DFT results

With r²SCAN, we obtain for Y₄MgS₇ (No. 8) a static dielectric constant of 27.
With GGA-PBEsol, we obtain for alpha-RbN3 (I4/mcm) a static dielectric constant of 6.
With r2SCAN and r2SCAN+rVV10, we obtain for Sr2OI2 (Ibam) a static dielectric constant of 9.
Calculations on InO (No. 139) with r²SCAN yield a static dielectric constant of 10.
Calculations on ordered BeTe₀.₇₅Se₀.₂₅ (No. 115) with r²SCAN yield a static dielectric constant of 8.
With GGA-PBEsol, we obtain for ZnN₆ (No. 5) ((001) biaxial strain, ε_∥ = -2.4%, ε_⊥ = 0) a static dielectric constant of 5.
With GGA-PBEsol, we obtain for Ba2ScNbO6 (Amm2) (-4.5% biaxial strain in the (010) plane) (remark: doubtful) a static dielectric constant of 34. In experiments on unstrained Ba2ScNbO6 (phase not stated), the static permittivity is 35.7 (ceramic, microwave).
Calculations on SrCa3S4 (P4/mmm) (+0.75% uniaxial strain along [110]) with r²SCAN yield a static dielectric constant of 12.